DFT results

According to r2SCAN+rVV10 with HSE06 band edges, the phosphorus self-interstitial in triclinic AlK3P2 [P-1] (remark: further charges may be stable) has a number of unpaired electrons in the 0 charge state of 1 and a number of unpaired electrons in the -1 charge state of 0.00.

According to r2SCAN+rVV10 with HSE06 band edges, the gold vacancy in orthorhombic Au2O7Se2 [Pba2] (remark: further charges may be stable) has a number of unpaired electrons in the +1 charge state of 0.00, a number of unpaired electrons in the -1 charge state of 0.00 and a number of unpaired electrons in the -2 charge state of 1.